Computed values

rhombohedral Al2CNOSc (R-3m), -1.5% uniaxial deformation along [11-20] | SevenNet-l3i5+D3(BJ) (machine-learned potential) (remark: without LO-TO splitting) | highest-frequency Γ mode without LO–TO splitting: 754 1/cm
Cr2Pt6B (Fm-3m) | r2SCAN meta-GGA (remark: without LO-TO splitting) | highest-frequency Γ mode without LO–TO splitting: 611 1/cm